Q: What does r2SCAN+U give for Cr2CuO8Sr (P-1, No. 2)?
A: The magnetic ordering (Curie) temperature is 1.7 K, the mean-field transition temperature TMF is 3.9 K, the ΘCW is 3.9 K, the magnon bandwidth W is 4.1 meV, the spin wave stiffness D is 2.4 meV Å² and the magnetic exchange stiffness (Aex) is 0.01 pJ/m.

Task: estimate the DFT (r2SCAN) result for AsO6Rh2 (P42/mnm, No. 136).
Answer: magnetic ordering (Curie) temperature 86 K, mean-field transition temperature TMF 146 K, ΘCW 146 K and magnon bandwidth W 374 meV

Task: estimate the DFT (r2SCAN) result for Cr2CuFeO7 (P1, No. 1).
Answer: magnetic ordering (Curie) temperature 276 K, mean-field transition temperature TMF 416 K, ΘCW -188 K, magnon bandwidth W 334 meV and spin wave stiffness D 453 meV Å²

Q: What does r2SCAN+U+rVV10 give for Hg3MoTe2F6 (C2/m)?
A: The magnetic ordering (Curie) temperature is 0.66 K, the mean-field transition temperature TMF is 0.97 K, the ΘCW is 0.97 K and the magnon bandwidth W is 0.56 meV.

Task: estimate the DFT (r2SCAN) result for CuFe2O4 (P4122, No. 91).
Answer: magnetic ordering (Curie) temperature 789 K, mean-field transition temperature TMF 1110 K, ΘCW -1080 K, magnon bandwidth W 225 meV, spin wave stiffness D 2300 meV Å² and magnetic exchange stiffness (Aex) 12 pJ/m
In experiments on CuFe2O4 (inverse spinel), the Curie temperature is 728 K.

Q: What does r2SCAN+U give for CoMn3O8 (P63mc, No. 186)?
A: The magnetic ordering (Curie) temperature is 91 K, the mean-field transition temperature TMF is 158 K, the ΘCW is -25 K, the spin wave stiffness D is 29 meV Å² and the magnetic exchange stiffness (Aex) is 0.79 pJ/m.

Q: What does DFT (r2SCAN) give for Cr5KSe8 (C2/m, No. 12)?
A: The magnetic ordering (Curie) temperature is 153 K, the mean-field transition temperature TMF is 267 K, the ΘCW is 245 K and the magnon bandwidth W is 75 meV.

Task: estimate the DFT (r2SCAN) result for Cl2I2Ru (Cmmm, No. 65).
Answer: magnetic ordering (Curie) temperature 115 K, mean-field transition temperature TMF 485 K, ΘCW 485 K and magnon bandwidth W 645 meV